DFT results

PBEsol run on W15Mo16Fe [F-43m], dilute Fe solute (remark: with the Fe on Mo) finished: dissolution energy of the dopant = 0.72 eV, dopant ΔH_sol at saturation = 0.83 eV, dopant relaxation volume = -3.3 Å³, solute-vacancy binding energy = -0.02 eV